{"formula": "Tl3SO3F3", "sg": "R3", "xc": "HSE06 hybrid DFT", "conventional cell volume (hexagonal axes, 30 atoms) [Å³]": 767.0}
{"formula": "LaSc5N6", "sg": "P-3m1", "xc": "r2SCAN meta-GGA", "conventional cell volume [Å³]": 148.9, "number of atoms in the cell": 12}
{"formula": "SrAuBi", "sg": "P-6m2", "xc": "GGA-PBEsol", "conventional cell volume [Å³]": 89.06, "number of atoms in the cell": 3}
{"formula": "NaSr2AcSe4", "sg": "P2/m", "xc": "HSE06 hybrid DFT", "conventional cell volume [Å³]": 245.2, "number of formula units Z": 1}
{"formula": "TiNbWAl", "sg": "I-4m2", "xc": "mBEEF", "conventional cell volume [Å³]": 128.4, "number of atoms in the cell": 8, "volume per atom [Å³]": 16.05}
{"formula": "CaLaPd2In4", "sg": "Amm2", "xc": "r2SCAN meta-GGA", "conventional cell volume [Å³]": 373.1, "number of formula units Z": 2}
{"formula": "Sr2TlIO6", "sg": "R3", "xc": "GGA-PBEsol", "conventional cell volume (hexagonal axes) [Å³]": 504.9, "number of formula units Z": 3, "volume per atom [Å³]": 16.83}
{"formula": "Hf4NbVC6", "sg": "C2/m", "xc": "r2SCAN meta-GGA", "conventional cell volume [Å³]": 280.2, "number of atoms in the cell": 24, "volume per atom [Å³]": 11.68}
{"formula": "MgFe2", "sg": "P6_3/mmc", "xc": "GGA-PBEsol", "conventional cell volume [Å³]": 155.4, "number of atoms in the cell": 12}
{"formula": "Cs2CuAuBr6", "sg": "I4/mmm", "xc": "r2SCAN meta-GGA", "conventional cell volume (Z = 2) [Å³]": 660.4}
{"formula": "CaAu8Sn3", "sg": "R3m", "xc": "r2SCAN meta-GGA", "conventional cell volume (hexagonal axes, Z = 3) [Å³]": 748.1}
{"formula": "Pt5Si9", "sg": "P6_3/mmc", "xc": "r2SCAN meta-GGA", "conventional cell volume (28 atoms) [Å³]": 446.9}
{"formula": "β-thorium diarsenide", "xc": "PET-OMat-S (machine-learned potential)", "conventional cell volume (Z = 2) [Å³]": 145.6, "volume per atom [Å³]": 24.27}
{"formula": "WGe", "sg": "P213", "xc": "HSEsol", "conventional cell volume [Å³]": 119.7, "number of formula units Z": 4, "volume per atom [Å³]": 14.96}
{"formula": "molybdenum sesquioxide", "sg": "P6_322", "xc": "r2SCAN+U", "conventional cell volume [Å³]": 117.5, "number of formula units Z": 2}
{"formula": "bcc elemental iron", "sg": "Im-3m", "xc": "GGA-PBEsol", "conventional cell volume (2 atoms) [Å³]": 21.84}